Calculated properties

Task: estimate the HSE06+D3 result for AuF4 (Fdd2).
Answer: unit cell volume 554.0 Å³ and number of formula units Z 8

Task: estimate the r²SCAN result for Zr3C2Br2 (P-3m1).
Answer: unit cell volume (14 atoms) 258.4 Å³

Q: What does PBE give for ordered ZnS0.8Te0.2 (#119)?
A: The cell volume (20 atoms) is 437.7 Å³.

Q: What does r²SCAN+U give for the copper aluminum rhodium oxide Cu8Al15RhO32 (#12)?
A: The conventional cell volume (Z = 2) is 1056 Å³ and the volume per atom is 9.430 Å³.

Task: estimate the r²SCAN+U result for Fe2 O11 Te4 (#14).
Answer: cell volume V (Z = 4) 984.0 Å³

Task: estimate the r²SCAN result for MgCrO4 (Pnma).
Answer: cell volume V 304.1 Å³ and number of atoms in the cell 24

Task: estimate the r²SCAN+D3(BJ) result for the zirconium tin sulfide ZrSn3S8 (#8).
Answer: unit cell volume (Z = 2) 553.4 Å³ and volume per atom 23.06 Å³

Task: estimate the r²SCAN result for the sodium zinc gallium telluride NaZn2GaTe4 (#121).
Answer: cell volume V 502.2 Å³, number of formula units Z 2 and volume per atom 31.39 Å³

Task: estimate the r²SCAN result for the tantalum iron germanide TaFeGe (#186).
Answer: unit-cell volume (Z = 2) 88.24 Å³

Task: estimate the rev-vdW-DF2 result for I1 S1 Y1 (#166).
Answer: cell volume (hexagonal axes, Z = 6) 560.2 Å³

Task: estimate the r²SCAN result for Au7 Ga3 In1 O14 Rh3 (#173).
Answer: unit-cell volume (Z = 2) 709.5 Å³ and volume per atom 12.67 Å³

Task: estimate the PET-OMAD-S (machine-learned potential) result for La2AsBi (P4/mmm).
Answer: unit-cell volume (Z = 1) 129.5 Å³

Task: estimate the rev-vdW-DF2 result for ordered Zr0.75Ti0.25Te2 (#166).
Answer: cell volume V (hexagonal axes, 36 atoms) 1086 Å³

Q: What does MACE-MPA-0 (machine-learned potential) give for La1 O6 Sb1 Sn1 (#149)?
A: The unit-cell volume (Z = 1) is 131.5 Å³.

Task: estimate the LDA result for Ge1 Hf1 S1 (#129).
Answer: unit cell volume (Z = 2) 99.11 Å³

Q: What does PET-MAD-S 1.6 (machine-learned potential) give for LaPdZn (Pnma)?
A: The unit cell volume (Z = 4) is 257.9 Å³ and the volume per atom is 21.49 Å³.